First-principles data

| formula | space group | system | method | result |
|---|---|---|---|---|
| Heusler FeNi2Ga | - | spins parallel | DFT (r2SCAN) | DOS within ~0.4 eV of EF 0.793 states/eV per atom; DOS spin polarization near EF -50.40 %; highest spin magnetic moment among all atomic sites 3.068 μB |
| LaAu4Ag | F-43m | - | DFT (PBEsol) | DOS within ~0.4 eV of EF 0.493 states/eV per atom |